Computed values

With PET-OMAD-S (machine-learned potential), we obtain for InLaN₅Sc₃ (space group Imm2) a unit cell volume of 256.1 Å³ and a number of formula units Z of 2.

Calculations on AlN₂Sc (space group P4̄m2) with PET-OMAD-S (machine-learned potential) yield a volume of the unit cell of 49.06 Å³ and a number of formula units Z of 1.